DFT results

[r²SCAN+rVV10] silver uranium bromide (AgUBr₆) (P-31m, no. 162): density of states effective mass for electrons = 8.2 m0, effective density of states for electrons at T = 300 K = 5.9e+20 per cm³, energy distance to the next-lowest conduction band with the same spin orientation = 0.00 eV, absolute energy difference between the majority- and minority-spin conduction band edges = 0.39 eV, m_h* = 2.0 m0, hole density-of-states effective mass = 4.5 m0
[r²SCAN+rVV10] gallium niobium telluride (GaNb₄Te₈) (R3m, no. 160): ΔE_hull = 12 meV/atom, cohesive energy = 4.40 eV atom⁻¹, mass density = 6.92 g cm⁻³, formation energy per atom including spin-orbit coupling = -0.533 eV atom⁻¹
[HSE] Y4MnSe7 (Cm): calculated energy gap = 1.4 eV
[HSE] Cs2MoOF5 (I4mm), (100) surface, 6.4 Å film: surface energy = 0.1 J m⁻²